{"compound": "ScTiPd4Al2", "space_group": "P4/mmm, tetragonal", "method": "r²SCAN+rVV10", "cell volume (Z = 1) [Å³]": 122.6}
{"compound": "CaPu4O12", "space_group": "C2/m, monoclinic", "method": "r²SCAN", "cell volume [Å³]": 548.1, "number of atoms in the cell": 34, "volume per atom [Å³]": 16.12}
{"compound": "Cs2NaAlH6", "space_group": "Fm-3m", "method": "LAK", "cell volume (40 atoms) [Å³]": 646.0}
{"compound": "Tb2S3", "space_group": "R-3c", "method": "r²SCAN", "cell volume (hexagonal axes, 30 atoms) [Å³]": 768.6}
{"compound": "niobium(IV) oxide (NbO2)", "space_group": "I41/amd, tetragonal", "method": "MACE-MPA-0 (machine-learned potential)", "cell volume (12 atoms) [Å³]": 154.0}
{"compound": "ScAl3O6", "space_group": "R3", "method": "MACE-MPA-0 (machine-learned potential)", "cell volume (hexagonal axes, 30 atoms) [Å³]": 287.5}
{"compound": "NdOI", "space_group": "P4/nmm, tetragonal", "method": "r²SCAN+D3(BJ)", "remark": "doubtful: the cell isn't fully relaxed", "cell volume (Z = 2) [Å³]": 150.5}
{"compound": "Mg2SnSiN4", "space_group": "I-4, tetragonal", "method": "PBEsol", "cell volume [Å³]": 195.2, "number of formula units Z": 2, "volume per atom [Å³]": 12.20}
{"compound": "TaSi", "space_group": "Pm-3m, cubic", "method": "PBE", "cell volume (2 atoms) [Å³]": 31.36}
{"compound": "MgPd2Ga", "space_group": "Fm-3m", "method": "MS2", "cell volume (16 atoms) [Å³]": 235.1}
{"compound": "Pb5Sn2S5Se2", "space_group": "R3m, rhombohedral", "method": "HSE06", "cell volume (hexagonal axes, Z = 3) [Å³]": 1124, "volume per atom [Å³]": 26.77}
{"compound": "Ba3Mn2Hg2As2", "space_group": "I4/mmm, tetragonal", "method": "r²SCAN", "cell volume (18 atoms) [Å³]": 521.8, "volume per atom [Å³]": 28.99}
{"compound": "NaScMnO4", "space_group": "Imma, orthorhombic", "method": "PBE+U", "cell volume (28 atoms) [Å³]": 341.6}
{"compound": "Nb2SnB", "space_group": "P63/mmc, hexagonal", "method": "r²SCAN", "cell volume (Z = 2) [Å³]": 131.3}
{"compound": "Ni3Ga", "space_group": "I4/mmm, tetragonal", "method": "r²SCAN+rVV10", "cell volume (Z = 2) [Å³]": 87.56}
{"compound": "Mo2Ga5", "space_group": "P4/mbm, tetragonal", "method": "PET-OMat-S (machine-learned potential)", "cell volume [Å³]": 228.2, "number of atoms in the cell": 14}
{"compound": "La4Zn4AlIn3", "space_group": "Pm, monoclinic", "method": "PBEsol", "cell volume [Å³]": 286.0, "number of formula units Z": 1}
{"compound": "InAu2Bi", "space_group": "P1", "method": "HSE06", "remark": "doubtful: it relaxed to a cell whose proportions differ from the given one's by over 8%", "cell volume [Å³]": 91.60, "number of formula units Z": 1}
{"compound": "ZrSeTe", "space_group": "P3m1, trigonal", "method": "r²SCAN+D3(BJ)", "cell volume (3 atoms) [Å³]": 84.71}
{"compound": "indium monoiodide (InI)", "space_group": "Cmcm, orthorhombic", "method": "PBEsol", "cell volume [Å³]": 276.8, "number of atoms in the cell": 8}
{"compound": "Al4Se3S", "space_group": "P3m1", "method": "PET-OMAD-S+D3(BJ) (machine-learned potential)", "cell volume (8 atoms) [Å³]": 180.2}
{"compound": "OsV2O6", "space_group": "P21, monoclinic", "method": "r²SCAN", "cell volume (18 atoms) [Å³]": 180.5, "volume per atom [Å³]": 10.03}
{"compound": "C24H26Cl14N4Si", "space_group": "C2/m, monoclinic", "method": "r²SCAN+rVV10", "cell volume [Å³]": 1833, "number of formula units Z": 2}
{"compound": "ScHfC2", "space_group": "P4/nmm, tetragonal", "method": "r²SCAN", "cell volume (8 atoms) [Å³]": 100.9, "volume per atom [Å³]": 12.61}
{"compound": "BaHgOSe", "space_group": "Pm, monoclinic", "method": "PBE", "cell volume [Å³]": 403.1, "number of formula units Z": 4}
{"compound": "Sc5Sb4S", "space_group": "I4/m, tetragonal", "method": "HSE06", "cell volume (Z = 2) [Å³]": 473.5, "volume per atom [Å³]": 23.68}
{"compound": "NaLi2NpI6", "space_group": "R3, rhombohedral", "method": "r²SCAN+rVV10", "cell volume (hexagonal axes) [Å³]": 1062, "number of atoms in the cell": 30, "volume per atom [Å³]": 35.41}
{"compound": "Cu8SiGe", "space_group": "P4/m, tetragonal", "method": "optB86b-vdW", "cell volume [Å³]": 121.0, "number of formula units Z": 1, "volume per atom [Å³]": 12.10}
{"compound": "Pd3Cd3Sb2", "space_group": "Pm, monoclinic", "method": "PBEsol", "cell volume [Å³]": 153.7, "number of formula units Z": 1}
{"compound": "CdHgZn2S4", "space_group": "Pm, monoclinic", "method": "Stillinger-Weber (force field)", "cell volume (8 atoms) [Å³]": 177.9}
{"compound": "Zr3Cd", "space_group": "Pm-3m, cubic", "method": "PET-MAD-S 1.6 (machine-learned potential)", "cell volume (Z = 1) [Å³]": 88.30}
{"compound": "MgSc2In", "space_group": "Cmcm", "method": "optB88-vdW", "cell volume (Z = 4) [Å³]": 354.3, "volume per atom [Å³]": 22.15}